We ran r2SCAN on La<sub>2</sub>CuSi<sub>3</sub> (Imm2, orthorhombic) and found that its field gradient Vzz (Cu) is 4.05 ×10²¹ V/m², its field gradient's asymmetry (Cu) is 0.30, its quadrupole coupling size (Cu) is 21.6 MHz and its highest NQR line (Cu) is 10.9 MHz.
We ran HSE06 on LiAgO (F-43m, cubic) and found that its volume is 12.7 Å³/atom.